DFT results

Task: estimate the DFT-r2SCAN result for CuAmSe2 (P3m1).
Answer: ρλ along the worst axis 34.8 ×10⁻¹⁶ Ω m² and degree of transport spin polarisation 100 %

Task: estimate the DFT-r2SCAN result for MgZn2Sb2 (P-3m1).
Answer: ρλ along the worst axis 90.4 ×10⁻¹⁶ Ω m²

Task: estimate the DFT-r2SCAN result for NiCu3 (I4/mmm).
Answer: ρλ along the worst axis 14.3 ×10⁻¹⁶ Ω m²

Q: What does DFT-r2SCAN give for V2Mo6Al (C2/m)?
A: The ρλ along the worst axis is 17.7 ×10⁻¹⁶ Ω m².

Task: estimate the DFT-r2SCAN result for SrCuMn2Se4 (Cmcm).
Answer: ρλ along the worst axis 69.6 ×10⁻¹⁶ Ω m² and degree of transport spin polarisation 100 %

Task: estimate the DFT-r2SCAN result for Ba3Mg2Zn4 (C2/m).
Answer: ρλ along the worst axis 64.9 ×10⁻¹⁶ Ω m²

Task: estimate the DFT-r2SCAN result for Sc5NiRh4 (P4/mmm).
Answer: ρλ along the worst axis 19.1 ×10⁻¹⁶ Ω m²

Task: estimate the DFT-r2SCAN result for Nb2Co3Zn (P6_3/mmc).
Answer: ρλ along the worst axis 15.5 ×10⁻¹⁶ Ω m² and degree of transport spin polarisation 25 %

Task: estimate the DFT-r2SCAN result for Pd6Ga2As (P-62m).
Answer: ρλ along the worst axis 16.9 ×10⁻¹⁶ Ω m²

Task: estimate the DFT-r2SCAN result for Pd8Si (I4/mmm).
Answer: ρλ along the worst axis 8.33 ×10⁻¹⁶ Ω m²

Q: What does DFT-r2SCAN give for Y3CuAl3 (C2/m)?
A: The ρλ along the worst axis is 42.0 ×10⁻¹⁶ Ω m² and the degree of transport spin polarisation is 10 %.

Q: What does DFT-r2SCAN give for HfZrRhZn (P4mm)?
A: The ρλ along the worst axis is 15.9 ×10⁻¹⁶ Ω m².

Q: What does DFT-r2SCAN give for ScMgPd14 (P4/mmm)?
A: The ρλ along the worst axis is 12.8 ×10⁻¹⁶ Ω m².

Q: What does DFT-r2SCAN give for Ba3Rh4In2 (C2/m)?
A: The ρλ along the worst axis is 60.1 ×10⁻¹⁶ Ω m².

Task: estimate the DFT-r2SCAN result for Ti2Pd9Ge (P4/mmm).
Answer: ρλ along the worst axis 79.9 ×10⁻¹⁶ Ω m²

Q: What does DFT-r2SCAN give for FeIr (Cm)?
A: The ρλ along the worst axis is 40.0 ×10⁻¹⁶ Ω m².